Computed values

Within r²SCAN+rVV10, Br$_{12}$Ca$_{3}$Cs$_{4}$Rb (Im-3m) is found to have a Ca 3d partial density of states at the Fermi level per eV per Ca atom of 0.011 and a Br 4p partial density of states at the Fermi level per eV per Br atom of 1.28.
CoIr2 (Pnma) was studied in r²SCAN, where its Co 3d partial density of states at the Fermi level per eV per Co atom equals 1.08 and its Ir 5d partial density of states at the Fermi level per eV per Ir atom equals 0.87.
K$_{4}$NaNp$_{3}$O$_{8}$ (R-3m) was studied in r²SCAN+U, where its Np 6d partial density of states at the Fermi level per eV per Np atom equals 0.036, its Np 5f partial density of states at the Fermi level per eV per Np atom equals 0.61 and its O 2p partial density of states at the Fermi level per eV per O atom equals 0.015.
Rh2Pd13 (P-1) was studied in r²SCAN, where its Rh 4d partial density of states at the Fermi level per eV per Rh atom equals 1.10 and its Pd 4d partial density of states at the Fermi level per eV per Pd atom equals 0.87.
Ga$_{4}$Pd$_{3}$PtY$_{2}$ (P-4m2) was studied in r²SCAN, where its Y 4d partial density of states at the Fermi level per eV per Y atom equals 0.87, its Pd 4d partial density of states at the Fermi level per eV per Pd atom equals 0.28, its Pt 5d partial density of states at the Fermi level per eV per Pt atom equals 0.30, its Ga 4s partial density of states at the Fermi level per eV per Ga atom equals 0.041 and its Ga 4p partial density of states at the Fermi level per eV per Ga atom equals 0.58.
Within r²SCAN, La3Fe2Si7 (Cmmm) is found to have a La 5d partial density of states at the Fermi level per eV per La atom of 0.33, a La 4f partial density of states at the Fermi level per eV per La atom of 0.073, a Fe 3d partial density of states at the Fermi level per eV per Fe atom of 0.78 and a Si 3p partial density of states at the Fermi level per eV per Si atom of 0.18.
Within r²SCAN, ScMg2Au6 (C2/c) is found to have a Sc 3d partial density of states at the Fermi level per eV per Sc atom of 0.73 and an Au 5d partial density of states at the Fermi level per eV per Au atom of 0.076.
OPuTl (P4/nmm) was studied in r²SCAN, where its Tl 6s partial density of states at the Fermi level per eV per Tl atom equals 0.048, its Tl 6p partial density of states at the Fermi level per eV per Tl atom equals 0.53, its Pu 6d partial density of states at the Fermi level per eV per Pu atom equals 0.33, its Pu 5f partial density of states at the Fermi level per eV per Pu atom equals 1.58 and its O 2p partial density of states at the Fermi level per eV per O atom equals 0.050.
Within r²SCAN+rVV10, MoNbS$_{8}$W$_{2}$ (Pmm2) is found to have a Nb 4d partial density of states at the Fermi level per eV per Nb atom of 0.86, a W 5d partial density of states at the Fermi level per eV per W atom of 0.40, a Mo 4d partial density of states at the Fermi level per eV per Mo atom of 0.096 and a S 3p partial density of states at the Fermi level per eV per S atom of 0.082.
Within r²SCAN, InIrMg$_{2}$ (P4/mmm) is found to have an Ir 5d partial density of states at the Fermi level per eV per Ir atom of 0.37, an In 5s partial density of states at the Fermi level per eV per In atom of 0.085 and an In 5p partial density of states at the Fermi level per eV per In atom of 0.43.
Within r²SCAN, NiPtY (P-62m) is found to have an Y 4d partial density of states at the Fermi level per eV per Y atom of 0.51, a Ni 3d partial density of states at the Fermi level per eV per Ni atom of 0.43 and a Pt 5d partial density of states at the Fermi level per eV per Pt atom of 0.21.
Within r²SCAN+rVV10, INU (P4/nmm) is found to have a U 6d partial density of states at the Fermi level per eV per U atom of 0.076, a U 5f partial density of states at the Fermi level per eV per U atom of 1.33, a N 2p partial density of states at the Fermi level per eV per N atom of 0.007 and an I 5p partial density of states at the Fermi level per eV per I atom of 0.027.
Ca$_{2}$Co$_{5}$Fe$_{3}$O$_{24}$Sr$_{6}$ (P1) was studied in r²SCAN+U, where its Sr 4d partial density of states at the Fermi level per eV per Sr atom equals 0.003, its Ca 3d partial density of states at the Fermi level per eV per Ca atom equals 0.004, its Co 3d partial density of states at the Fermi level per eV per Co atom equals 0.12, its Fe 3d partial density of states at the Fermi level per eV per Fe atom equals 0.10 and its O 2p partial density of states at the Fermi level per eV per O atom equals 0.13.
Within r²SCAN, AsLaNi$_{2}$Sn (P4/nmm) is found to have a La 5d partial density of states at the Fermi level per eV per La atom of 0.67, a La 4f partial density of states at the Fermi level per eV per La atom of 0.092, a Ni 3d partial density of states at the Fermi level per eV per Ni atom of 0.77, a Sn 5s partial density of states at the Fermi level per eV per Sn atom of 0.040, a Sn 5p partial density of states at the Fermi level per eV per Sn atom of 0.48 and an As 4s partial density of states at the Fermi level per eV per As atom of 0.074.
In$_{3}$Ir$_{2}$ (P-3m1) was studied in r²SCAN, where its Ir 5d partial density of states at the Fermi level per eV per Ir atom equals 0.84, its In 5s partial density of states at the Fermi level per eV per In atom equals 0.050 and its In 5p partial density of states at the Fermi level per eV per In atom equals 0.33.
Al$_{3}$Pt$_{2}$Sr (C2/m) was studied in r²SCAN, where its Sr 4d partial density of states at the Fermi level per eV per Sr atom equals 0.50, its Pt 5d partial density of states at the Fermi level per eV per Pt atom equals 0.19 and its Al 3p partial density of states at the Fermi level per eV per Al atom equals 0.39.
Within r²SCAN, AlBa$_{3}$GaGe$_{2}$ (Imm2) is found to have a Ba 5d partial density of states at the Fermi level per eV per Ba atom of 0.51, a Ga 4s partial density of states at the Fermi level per eV per Ga atom of 0.031, a Ga 4p partial density of states at the Fermi level per eV per Ga atom of 0.24, an Al 3p partial density of states at the Fermi level per eV per Al atom of 0.21, a Ge 4s partial density of states at the Fermi level per eV per Ge atom of 0.006 and a Ge 4p partial density of states at the Fermi level per eV per Ge atom of 0.14.
Within r²SCAN, MgPdPt$_{2}$ (P4/mmm) is found to have a Pd 4d partial density of states at the Fermi level per eV per Pd atom of 1.07 and a Pt 5d partial density of states at the Fermi level per eV per Pt atom of 1.04.
Co$_{4}$InS$_{8}$ (F-43m) was studied in r²SCAN, where its Co 3d partial density of states at the Fermi level per eV per Co atom equals 1.10, its In 5s partial density of states at the Fermi level per eV per In atom equals 0.002, its In 5p partial density of states at the Fermi level per eV per In atom equals 0.053 and its S 3p partial density of states at the Fermi level per eV per S atom equals 0.77.
IrRhSc$_{2}$ (Fm-3m) was studied in r²SCAN, where its Sc 3d partial density of states at the Fermi level per eV per Sc atom equals 0.14, its Rh 4d partial density of states at the Fermi level per eV per Rh atom equals 0.40 and its Ir 5d partial density of states at the Fermi level per eV per Ir atom equals 0.17.
Within r²SCAN, Co$_{6}$FeNi$_{5}$ (Immm) is found to have a Fe 3d partial density of states at the Fermi level per eV per Fe atom of 0.54, a Co 3d partial density of states at the Fermi level per eV per Co atom of 0.91 and a Ni 3d partial density of states at the Fermi level per eV per Ni atom of 0.61.
Hf3Bi (Cmcm) was studied in r²SCAN, where its Hf 5d partial density of states at the Fermi level per eV per Hf atom equals 0.95, its Bi 6s partial density of states at the Fermi level per eV per Bi atom equals 0.023 and its Bi 6p partial density of states at the Fermi level per eV per Bi atom equals 0.16.
Au$_{2}$CaPd$_{5}$ (I4/mmm) was studied in r²SCAN, where its Ca 3d partial density of states at the Fermi level per eV per Ca atom equals 0.076, its Pd 4d partial density of states at the Fermi level per eV per Pd atom equals 0.66 and its Au 5d partial density of states at the Fermi level per eV per Au atom equals 0.091.
Within r²SCAN, Cu$_{5}$PdSc$_{6}$ (Cmmm) is found to have a Sc 3d partial density of states at the Fermi level per eV per Sc atom of 0.76, a Pd 4d partial density of states at the Fermi level per eV per Pd atom of 0.13 and a Cu 3d partial density of states at the Fermi level per eV per Cu atom of 0.11.